K3Ca4F12 in Im-3 by HSE06 -> computed gap of one spin 9.07 eV
Np2O2Cl5 in Cmmm by HSE06 -> computed gap of one spin 3.77 eV
CuNiMn4Se8 in F-43m by HSE06 -> computed gap of one spin 1.57 eV
NaAg3VSe4 in P-43m by HSE06 -> computed gap of one spin 2.29 eV